Simulation summary

With r2SCAN, quasi-harmonic to first order, at constant pressure, with the electrons' part, if any, we obtain for Nb₃TiB₈ (No. 191) a heat capacity at constant pressure at 300 K by r2SCAN of 196 J/(mol K).
Calculations on GaNaRb₂F₆ (No. 225) with r2SCAN, quasi-harmonic to first order, at constant pressure, with the electrons' part, if any yield a heat capacity at constant pressure at 300 K by r2SCAN of 229 J/(mol K).
With r2SCAN, quasi-harmonic to first order, at constant pressure, with the electrons' part, if any, we obtain for Ti₃NaN₄ (No. 166) a heat capacity at constant pressure at 300 K by r2SCAN of 156.8 J/(mol K).
Calculations on B2 NiMn with r2SCAN, quasi-harmonic to first order, at constant pressure, with the electrons' part, if any yield a heat capacity at constant pressure at 300 K by r2SCAN of 47.0 J/(mol K).
Calculations on In₈Ag₆Cu₃Eu₂ (No. 166) with r2SCAN, quasi-harmonic to first order, at constant pressure, with the electrons' part, if any yield a heat capacity at constant pressure at 300 K by r2SCAN of 492 J/(mol K).
With r2SCAN, quasi-harmonic to first order, at constant pressure, with the electrons' part, if any, we obtain for olivine-type GaYCaO₄ (No. 62) a heat capacity at constant pressure at 300 K by r2SCAN of 139.3 J/(mol K).
With r2SCAN+rVV10, quasi-harmonic to first order, at constant pressure, with the electrons' part, if any, we obtain for Bi₃CoSr₈N₃ (No. 123) a heat capacity at constant pressure at 300 K by r2SCAN of 356 J/(mol K).
Calculations on SnCa₂S₄ (No. 55) with r2SCAN+rVV10, quasi-harmonic to first order, at constant pressure, with the electrons' part, if any yield a heat capacity at constant pressure at 300 K by r2SCAN of 163.1 J/(mol K).
Calculations on Nb₂TiC₂ (No. 15) with r2SCAN, quasi-harmonic to first order, at constant pressure, with the electrons' part, if any yield a heat capacity at constant pressure at 300 K by r2SCAN of 96.5 J/(mol K).
Calculations on GaFe₅Ge₂ (No. 139) with r2SCAN, quasi-harmonic to first order, at constant pressure, with the electrons' part, if any yield a heat capacity at constant pressure at 300 K by r2SCAN of 193.6 J/(mol K).
With r2SCAN+rVV10, quasi-harmonic to first order, at constant pressure, with the electrons' part, if any, we obtain for VCs₃Te₄ (No. 62) a heat capacity at constant pressure at 300 K by r2SCAN of 200.8 J/(mol K).
Calculations on Ga₄Ni₈HfMg₃ (No. 187) with r2SCAN, quasi-harmonic to first order, at constant pressure, with the electrons' part, if any yield a heat capacity at constant pressure at 300 K by r2SCAN of 384 J/(mol K).